Simulation summary

r2SCAN+rVV10 gives Y₂TeS₂ [Immm, no. 71] a K0 of 52 GPa.
r2SCAN+rVV10 gives F-43m BeTe(110) on Fd-3m Si(110), fit 3 a work of separation W_sep of 1.31 J/m^2, a shortest nearest-neighbor distance across the interface of 2.23 Å and an interfacial dipole shift of -0.566 eV.
r2SCAN+rVV10 shifted to the HSE06 gap predicts that C₁₄H₁₈Cl₂N₂ [C2, no. 5] has a n(589 nm) nearly ⊥ ab of 1.69, a b-axis refractive index at 589 nm of 1.81 and a 589 nm refractive index along an indicatrix axis inclined at 7° to a of 1.91.
r²SCAN predicts that Zr₂YS₃ [Immm, no. 71] has an E_f of -1.8 eV atom⁻¹.